Computed values

According to r²SCAN, Na$_{5}$TbMo$_{4}$O$_{16}$ [I4$_{1}$/a] (remark: 4f levels left out) has an energy above hull (E$_{hull}$) of 0.0 meV/atom and a mass density of 4.12 g cm⁻³.

At the r²SCAN level, Sm2ReO5 [P4/n] (remark: 4f levels left out) shows an energy above hull (E$_{hull}$) of 0.0 meV/atom, a mass density of 8.77 g cm⁻³ and an E$_{form}$ (SOC) of -3.034 eV/atom.

According to r²SCAN+rVV10, RbCaBiCl$_{6}$ [P$\bar{3}$1c] has an energy above hull (E$_{hull}$) of 26 meV/atom, a cohesive energy E$_{c}$ of 3.50 eV/atom, a mass density of 3.05 g cm⁻³ and an E$_{form}$ (SOC) of -1.956 eV/atom.

According to r²SCAN+rVV10, ZrNb$_{6}$Cl$_{18}$ [R$\bar{3}$] has an energy above hull (E$_{hull}$) of 0.0 meV/atom, a cohesive energy E$_{c}$ of 4.54 eV/atom and a mass density of 3.48 g cm⁻³.